Calculated properties

Q: What does r2SCAN+rVV10 give for P6422 TaSi2(0001) on I4mm BaSrTi2O6(110) [perovskite (100)] (remark: this method failed a lab check: work of separation)?
A: The separation work is 1.97 J/m².

Task: estimate the r²SCAN result for Pd₈TiZn₂ (Immm, No. 71).
Answer: magnitude of the Zn quadrupole coupling constant 2.79 MHz and highest zero-field quadrupole resonance frequency of the Zn nuclei 0.831 MHz

Q: What does r²SCAN give for CaLaPt8Ga2 (P6/mmm)?
A: The 3d-projected local density of states at the Fermi level per eV per calcium atom is 0.14, the 5d-projected local density of states at the Fermi level per eV per lanthanum atom is 0.34, the 4f-projected local density of states at the Fermi level per eV per lanthanum atom is 0.057, the 5d-projected local density of states at the Fermi level per eV per platinum atom is 0.35, the 4s-projected local density of states at the Fermi level per eV per gallium atom is 0.051 and the 4p-projected local density of states at the Fermi level per eV per gallium atom is 0.33.

Task: estimate the r²SCAN result for CoFe₄Nb₂Zr (R3m, No. 160).
Answer: maximum local moment m_max 2.60 μ_B, magnetization 0.98 T, magnitude of the spin polarization at the Fermi level 19 % and energy advantage of parallel spin alignment over the best alternative arrangement 18 meV per magnetic atom

Q: What does r2SCAN shifted to the HSE06 gap give for O₃Te (P6₃22, No. 182)?
A: The computed absorption onset energy minus bandgap is 0.28 eV, the threshold energy for direct absorption of 10 per micrometer is 4.21 eV, the α_dir(589 nm) is 0.33 per μm and the limiting efficiency of a 0.5-micrometre-thick solar cell based on the direct absorption spectrum is 16.7 %.

Task: estimate the r²SCAN result for C₅Nb₂Ta₄ (C2/m, No. 12).
Answer: average QTAIM charge of Ta 1.67 e, average QTAIM charge of Nb 1.60 e and average QTAIM charge of C -1.97 e

Task: estimate the r²SCAN result for CoFe₄Ni (C2/m, No. 12) (remark: metallic, and in good metals electrons carry most of the heat).
Answer: K/G 2.68, longitudinal sound velocity vL 5.85 km s⁻¹, transverse sound velocity 2.92 km s⁻¹, average sound velocity 3.28 km s⁻¹, θ_Debye 432 K and κL,min 1.3 W/m·K

Q: What does r²SCAN give for GaInMg₄Pd₂ (P6̄m2, No. 187)?
A: The principal component of the electric field gradient at the indium site is 24.5 ×10²¹ V/m², the In-site field-gradient asymmetry parameter is 0.00, the magnitude of the In quadrupole coupling constant is 457 MHz, the highest zero-field quadrupole resonance frequency of the In nuclei is 76.2 MHz, the principal component of the electric field gradient at the gallium site is 12.9 ×10²¹ V/m² and the Ga-site field-gradient asymmetry parameter is 0.00.

Task: estimate the r²SCAN result for Mn₃Nb₂Si (P6₃/mmc, No. 194).
Answer: maximum integrated spin magnetization within an atomic sphere 2.11 μ_B and stabilization energy of the best altermagnetic state over the best competing magnetic state -3.3 meV per magnetic atom

Task: estimate the r²SCAN result for AuInZr(311) surface (F4̄3m, No. 216) (In termination above Zr and, on the other side, Au termination above Zr).
Answer: average surface energy 1.83 J/m² and average tensile surface stress (τ11 + τ22)/2 0.8 N/m

Q: What does r2SCAN+rVV10 give for As₄Ba₂LaPa (P2/m, No. 10)?
A: The shortest Pa–As distance is 2.85 Å, the shortest La–As distance is 3.06 Å and the shortest Ba–As distance is 3.26 Å.

Task: estimate the r2SCAN+rVV10 result for C₂₀H₂₂AuF₆N₂O₆Sb (P1̄, No. 2).
Answer: 5s orbital population per Sb atom (occupied states) 0.6, antimony 5s band centre (filled states only, valence band top at zero) -9.74 eV, 5p orbital population per Sb atom (occupied states) 0.8, antimony 5p band centre (filled states only, valence band top at zero) -6.62 eV, 2p orbital population per C atom (occupied states) 2.6 and carbon 2p band centre (filled states only, valence band top at zero) -5.32 eV

Task: estimate the r²SCAN result for MnPd₇Sb₂ (I4/mmm, No. 139).
Answer: magnitude of the Sb quadrupole coupling constant 104 MHz and highest zero-field quadrupole resonance frequency of the Sb nuclei 31.3 MHz

Task: estimate the r2SCAN+rVV10 result for Li3AuI4 (Pmn21).
Answer: ΔEf -0.97 eV per atom

Task: estimate the r²SCAN result for Si₂SnY₆ (Immm, No. 71).
Answer: average QTAIM atomic volume of Y 22.0 Å³, average QTAIM atomic volume of Sn 46.0 Å³ and average QTAIM atomic volume of Si 30.2 Å³

Task: estimate the HSE06 result for the Si_Ga–V_O complex in monoclinic Ga₂O₃.
Answer: total spin moment for q = +1 0 μ_B